{"compound": "Nb₅Ta₆", "space_group": "C2/m", "method": "r2SCAN", "magnetic moment per formula unit [μB]": 0.00}
{"compound": "BiSiBr5", "space_group": "P21/m", "method": "r2SCAN+D4", "magnetic moment per formula unit [μB]": 0.00}
{"compound": "Co₂SrAs₂", "space_group": "I4/mmm", "method": "HSE06", "remark": "doubtful: it relaxed to a cell whose proportions differ from the given one's by over 8%; other calculations of this phase find no net moment", "magnetic moment per formula unit [μB]": 1.94}
{"compound": "InNi₂Pu₂", "space_group": "P4/mbm", "method": "r2SCAN", "remark": "not the ground state", "magnetic moment per formula unit [μB]": 10.54}
{"compound": "Co₆Ti₂B", "space_group": "Fm3̄m", "method": "PBEsol", "magnetic moment per formula unit [μB]": 0.69}
{"compound": "Mn2CoIr9", "space_group": "P4/mmm", "method": "r2SCAN", "magnetic moment per formula unit [μB]": 0.00}
{"compound": "Co4SiGe", "space_group": "Imma", "method": "HSE06", "remark": "another spin order may be lower", "magnetic moment per formula unit [μB]": 6.95}
{"compound": "Mo₂FeKO₈", "space_group": "P3̄m1", "method": "r2SCAN+U", "magnetic moment per formula unit [μB]": 0.00}
{"compound": "FeNi₃", "space_group": "I4/mmm", "method": "PBEsol", "magnetic moment per formula unit [μB]": 4.51}
{"compound": "Ga₂Ta₃C", "space_group": "P4₁32", "method": "r2SCAN", "magnetic moment per formula unit [μB]": 0.00}
{"compound": "In2PaCl6", "space_group": "P21/c", "method": "r2SCAN+rVV10", "magnetic moment per formula unit [μB]": 0.00}
{"compound": "Ti₈ON₃", "space_group": "P2/m", "method": "r2SCAN", "magnetic moment per formula unit [μB]": 0.00}
{"compound": "TiScO₃", "space_group": "R3̄c", "method": "LDA", "remark": "another spin order may be lower", "magnetic moment per formula unit [μB]": 0.75}
{"compound": "CrMgO₂", "space_group": "R3̄m", "method": "PBE", "remark": "not the ground state", "magnetic moment per formula unit [μB]": 2.66}
{"compound": "Hf₂Sc₄C₄IBr", "space_group": "Pmma", "method": "r2SCAN", "magnetic moment per formula unit [μB]": 0.00}
{"compound": "half-Heusler NiMnSb", "space_group": "F4̄3m", "method": "r2SCAN", "magnetic moment per formula unit [μB]": 4.06}
{"compound": "In₂Y", "space_group": "P6/mmm", "method": "r2SCAN", "magnetic moment per formula unit [μB]": 0.00}
{"compound": "lanthanum monofluoride (LaF)", "space_group": "P3̄", "method": "r2SCAN", "remark": "the magnetic order is undecided", "magnetic moment per formula unit [μB]": 0.00}
{"compound": "Fe₄As", "space_group": "Pm3̄m", "method": "PBEsol", "remark": "another spin order may be lower", "magnetic moment per formula unit [μB]": 9.58}
{"compound": "ThLa₃O₅N", "space_group": "P2₁/m", "method": "r2SCAN", "magnetic moment per formula unit [μB]": 0.00}
{"compound": "LiBaMgAlSiN4", "space_group": "P42", "method": "r2SCAN+rVV10", "magnetic moment per formula unit [μB]": 0.00}
{"compound": "Ga₃Cu₄TlCl₁₆", "space_group": "Cc", "method": "r2SCAN", "magnetic moment per formula unit [μB]": 0.00}
{"compound": "CoNb₂Si₂", "space_group": "Immm", "method": "r2SCAN", "magnetic moment per formula unit [μB]": 0.41}
{"compound": "AcYN₂", "space_group": "Pna2₁", "method": "r2SCANh", "magnetic moment per formula unit [μB]": 0.00}